Computed values

r2SCAN+rVV10 predicts that Pnma Co2Si(001) on I4/mmm Ca4Bi2O(001) (remark: this method failed a lab check: work of separation) has a work of separation of 1.51 J/m^2.
r2SCAN+rVV10 gives Nb3Si (110) (P4_2/n) on a Sr3BiN (110) (Pm-3m) substrate, coincidence cell 2 (remark: this method failed a lab check: work of separation) a work of separation of 1.76 J/m^2.
r2SCAN+rVV10 gives GaN (11-20) (P6_3mc) on a CaGeN2 (001) (I-42d) substrate a work of separation of 3.18 J/m^2, a shortest nearest-neighbor distance across the interface of 1.89 Å and a dipole potential step across the interface of 1.98 eV.
r2SCAN+rVV10 predicts that VB2 (10-11) (P6/mmm) on a CuGaS2 (101) (I-42d) substrate (remark: this method failed a lab check: work of separation) has a work of separation of 1.22 J/m^2.
r2SCAN+rVV10 gives Nb3Pt (110) (Pm-3n) on a MgSiN2 (010) (Pna2_1) substrate, coincidence cell 2 (remark: this method failed a lab check: work of separation) a work of separation of 2.71 J/m^2.
r2SCAN+rVV10 predicts that Fd-3m Bi2Ru2O7(110) on Pm-3m Sr3BiN(110) (remark: this method failed a lab check: work of separation) has a work of separation of 1.54 J/m^2.
r2SCAN+rVV10 gives KErTe2 (10-14) (R-3m) on an AlGaAs2 (112) (P-4m2) [zincblende (110)] substrate a work of separation of 0.36 J/m^2, a shortest nearest-neighbor distance across the interface of 2.65 Å and a dipole potential step across the interface of -0.82 eV.
r2SCAN+rVV10 predicts that AlInP2 (100) (P-4m2) [zincblende (110)] on a TaVO5 (100) (Pnma) substrate has a work of separation of 0.71 J/m^2, a shortest nearest-neighbor distance across the interface of 1.80 Å and a dipole potential step across the interface of -0.41 eV.
r2SCAN+rVV10 gives Cu3Ge (001) (Pmmn) on an Ir2P (110) (Fm-3m) substrate a work of separation of 2.77 J/m^2, a shortest nearest-neighbor distance across the interface of 2.35 Å and a work function of Cu3Ge minus that of Ir2P of -0.39 eV.
r2SCAN+rVV10 gives Ta2C (10-10) (P-3m1) on a BaO2H2 (001) (P2_1/c) substrate (remark: this method failed a lab check: work of separation) a work of separation of 1.81 J/m^2.
r2SCAN+rVV10 gives NiS (02-21) (R3m) on a Ge (110) (Fd-3m) substrate (remark: this method failed a lab check: work of separation) a work of separation of 1.86 J/m^2.
r2SCAN+rVV10 predicts that CaS (100) (Fm-3m) on a K2HgO2 (001) (I4/mmm) substrate has a work of separation of 0.546 J/m^2, a shortest nearest-neighbor distance across the interface of 2.88 Å and a dipole potential step across the interface of 2.84 eV.
r2SCAN+rVV10 gives Fe(110) on Li2O(111) (antifluorite structure) (remark: this method failed a lab check: a work of adhesion's change between two substrates) a work of separation of 0.85 J/m^2, a work of adhesion (capped at twice the metal surface energy) of 0.85 J/m^2 and an equilibrium wetting angle θeq of 135 °.
r2SCAN+rVV10 predicts that SnSe (100) (Pnma) on an Al2O3 (01-12) (R-3c) substrate, coincidence cell 2 has a work of separation of 0.480 J/m^2, a shortest nearest-neighbor distance across the interface of 2.70 Å and a dipole potential step across the interface of 0.178 eV.
r2SCAN+rVV10 gives Cr2AlC (0001) (P6_3/mmc) on a PbBi2S4 (100) (Pnma) substrate (remark: this method failed a lab check: work of separation) a work of separation of 3.11 J/m^2.
r2SCAN+rVV10 predicts that Mo (110) (Im-3m) on an AlN (10-10) (P6_3mc) substrate, coincidence cell 2 (remark: this method failed a lab check: work of separation) has a work of separation of 2.95 J/m^2.
r2SCAN+rVV10 predicts that Pt (111) (Fm-3m) on a Ti3AlC2 (0001) (P6_3/mmc) substrate has a work of separation of 6.09 J/m^2, a shortest nearest-neighbor distance across the interface of 2.48 Å and a work function of Pt minus that of Ti3AlC2 of 0.994 eV.
r2SCAN+rVV10 predicts that BaMg2P2 (0001) (P-3m1) on a Mg2Ge (111) (Fm-3m) substrate, coincidence cell 2 has a work of separation of 0.925 J/m^2, a shortest nearest-neighbor distance across the interface of 2.61 Å and a dipole potential step across the interface of -0.145 eV.
r2SCAN+rVV10 gives Cu2ZnGeTe4 (001) (I-4) on a LiF (100) (Fm-3m) substrate a work of separation of 0.219 J/m^2, a shortest nearest-neighbor distance across the interface of 2.39 Å and a dipole potential step across the interface of 0.926 eV.
r2SCAN+rVV10 gives LaCrO3 (100) (Pnma) on a Ge (110) (Fd-3m) substrate a work of separation of 1.52 J/m^2, a shortest nearest-neighbor distance across the interface of 1.89 Å and a dipole potential step across the interface of -1.33 eV.
r2SCAN+rVV10 gives Zr5Te4 (100) (I4/m) on an YSF (0001) (P6_3/mmc) substrate (remark: this method failed a lab check: work of separation) a work of separation of 0.757 J/m^2.
r2SCAN+rVV10 predicts that K (110) deposited on B-terminated ScB2 (0001) has a work of separation of 1.73 J/m^2, a work of adhesion (capped at twice the metal surface energy) of 0.26 J/m^2, an equilibrium wetting angle θeq of 0 ° and an equilibrium interfacial distance d0 of 2.41 Å.
r2SCAN+rVV10 predicts that Fe (110) deposited on BaO-terminated BaZrO3 (001) (remark: this method failed a lab check: a work of adhesion's change between two substrates) has a work of separation of 0.990 J/m^2, a work of adhesion (capped at twice the metal surface energy) of 0.990 J/m^2 and an equilibrium wetting angle θeq of 131 °.
r2SCAN+rVV10 predicts that Ga4GeO8 (001) (C2/m) on a CuCrO2 (1-102) (R-3m) substrate has a work of separation of 2.08 J/m^2, a shortest nearest-neighbor distance across the interface of 1.93 Å and a dipole potential step across the interface of 1.25 eV.
r2SCAN+rVV10 predicts that I4/mmm NbPd3(112) on F-43m BAs(110) (remark: this method failed a lab check: work of separation) has a work of separation of 2.60 J/m^2.
r2SCAN+rVV10 predicts that Fe (110) (Im-3m) on an InBO3 (10-11) (R-3c) substrate (remark: this method failed a lab check: work of separation) has a work of separation of 1.83 J/m^2.
r2SCAN+rVV10 gives Li (110) deposited on W2B (101) a work of separation of 2.56 J/m^2, a work of adhesion (capped at twice the metal surface energy) of 1.10 J/m^2, an equilibrium wetting angle θeq of 0 ° and an equilibrium interfacial distance d0 of 1.69 Å.
r2SCAN+rVV10 gives InN (10-10) (P6_3mc) on an InVO4 (011) (Cmcm) substrate a work of separation of 0.98 J/m^2, a shortest nearest-neighbor distance across the interface of 2.20 Å and a dipole potential step across the interface of -0.10 eV.
r2SCAN+rVV10 gives As2Te3 (201) (C2/m) on a WS2 (0001) (P6_3/mmc) substrate a work of separation of 0.23 J/m^2, a shortest nearest-neighbor distance across the interface of 3.38 Å and a dipole potential step across the interface of -0.07 eV.
r2SCAN+rVV10 gives Au (111) (Fm-3m) on a Si3N4 (0001) (P6_3/m) substrate, coincidence cell 2 (remark: this method failed a lab check: work of separation) a work of separation of 1.55 J/m^2.
r2SCAN+rVV10 gives ScAlN2 (010) (Pmc2_1) [wurtzite (10-10)] on a ZrO2 (100) (Pca2_1) substrate a work of separation of 2.03 J/m^2, a shortest nearest-neighbor distance across the interface of 2.05 Å and a dipole potential step across the interface of -2.06 eV.
r2SCAN+rVV10 predicts that F-43m YPtSb(110) on Pnma Sb2S3(100) has a work of separation of 1.06 J/m^2, a shortest nearest-neighbor distance across the interface of 2.38 Å and a dipole potential step across the interface of -0.78 eV.